Computed values

Calculations on Sn3Pb3Se5Te (P4mm, tetragonal) with r²SCAN yield a unit-cell volume of 357.4 Å³ and a number of atoms in the cell of 12.
Calculations on BaTi2SnO6 (P4/mmm) with PBEsol yield a unit-cell volume (10 atoms) of 122.1 Å³.
With MACE-MPA-0+D3(BJ) (machine-learned potential), we obtain for RbCdInIBr5 (P1) a unit-cell volume of 331.8 Å³, a number of formula units Z of 1 and a volume per atom of 36.87 Å³.
With r2SCAN+rVV10, we obtain for BaCaN (R3m, rhombohedral) a unit-cell volume (hexagonal axes, 9 atoms) of 257.3 Å³.
Calculations on SrSeO3 (P213) with r²SCAN yield a unit-cell volume of 336.0 Å³, a number of formula units Z of 4 and a volume per atom of 16.80 Å³.
With r²SCAN, we obtain for Hf4AuC3 (P63/mmc) a unit-cell volume of 231.2 Å³ and a number of atoms in the cell of 16.
With SG4, we obtain for BaPd2Sb2 (I4/mmm, tetragonal) a unit-cell volume of 239.8 Å³ and a number of formula units Z of 2.
With PET-OMat-S+D3(BJ) (machine-learned potential), we obtain for indium oxide (P6/mmm, hexagonal) a unit-cell volume (5 atoms) of 83.05 Å³.
With PET-OMAD-S (machine-learned potential), we obtain for Ba3Cd2Bi3 (P-4m2) a unit-cell volume (8 atoms) of 294.9 Å³.
With r2SCAN+rVV10, we obtain for La2BiTe (I41/amd) a unit-cell volume (16 atoms) of 560.6 Å³.
With r²SCAN, we obtain for LaMgRu (C2/m, monoclinic) a unit-cell volume of 284.2 Å³ and a number of atoms in the cell of 12.
Calculations on Pb2Nb2O7 (Fd-3m) with PBE yield a unit-cell volume (88 atoms) of 1262 Å³ and a volume per atom of 14.34 Å³.
Calculations on CrOF (Pmn21) with r2SCAN+U yield a unit-cell volume (Z = 6) of 189.5 Å³.
With r²SCAN, we obtain for Sr16Al24O48TeSe3 (F-43m, cubic) a unit-cell volume of 6517 Å³ and a number of formula units Z of 4.
Calculations on ThRu2B2 (Fddd, orthorhombic) with PET-MAD-S 1.6 (machine-learned potential) yield a unit-cell volume of 588.1 Å³ and a number of formula units Z of 8.
With r2SCAN+rVV10, we obtain for CuHgAuSnTe4 (I-4) a unit-cell volume of 498.1 Å³ and a number of atoms in the cell of 16.
Calculations on LuIr2Al (Fm-3m, cubic) with r²SCAN yield a unit-cell volume (16 atoms) of 255.8 Å³.
With r²SCAN, we obtain for Y17CrZr6O36 (P1, triclinic) a unit-cell volume (60 atoms) of 859.2 Å³.
With r2SCAN+rVV10, we obtain for NbPt2S3Se3 (P3m1, trigonal) a unit-cell volume of 185.5 Å³ and a number of atoms in the cell of 9.
With MACE-MPA-0 (machine-learned potential), we obtain for ordered W0.5Mo0.5O3 (Pmma, orthorhombic) a unit-cell volume (16 atoms) of 233.3 Å³.
Calculations on CrB-type YGe with PBEsol yield a unit-cell volume of 180.3 Å³ and a number of formula units Z of 4.
Calculations on MoCr2C (Cmcm, orthorhombic) with r²SCAN yield a unit-cell volume of 167.5 Å³ and a number of formula units Z of 4.
Calculations on CuAl2B6 (C2/m, monoclinic) with PBEsol yield a unit-cell volume of 151.0 Å³ and a number of atoms in the cell of 18.
With WC, we obtain for zinc blende gallium nitride a unit-cell volume of 91.37 Å³, a number of formula units Z of 4 and a volume per atom of 11.42 Å³.
With HSE06, we obtain for cubic antiperovskite K3OI a unit-cell volume of 151.4 Å³ and a number of formula units Z of 1.
Calculations on geikielite (magnesium titanate) (R-3, rhombohedral) with r2SCAN+rVV10 yield a unit-cell volume (hexagonal axes) of 304.8 Å³, a number of formula units Z of 6 and a volume per atom of 10.16 Å³.
With r²SCAN, we obtain for calcium tetrafluoroborate (Pnma, orthorhombic) a unit-cell volume of 553.5 Å³ and a number of atoms in the cell of 44.
With r²SCAN, we obtain for In2Sn2BiSb (Pm, monoclinic) a unit-cell volume (6 atoms) of 180.9 Å³.
Calculations on GeSiSe4 (P21, monoclinic) with r2SCAN+rVV10 yield a unit-cell volume of 326.0 Å³ and a number of formula units Z of 2.
Calculations on WPCl (P-6m2, hexagonal) with PBE+D3(BJ) yield a unit-cell volume of 101.3 Å³ and a number of atoms in the cell of 6.
Calculations on Nb2TiMo (P4/mmm, tetragonal) with LDA yield a unit-cell volume of 64.53 Å³, a number of formula units Z of 1 and a volume per atom of 16.13 Å³.
Calculations on sodium silicide (C2/c, monoclinic) with vdW-DF-cx yield a unit-cell volume (Z = 16) of 756.7 Å³ and a volume per atom of 23.65 Å³.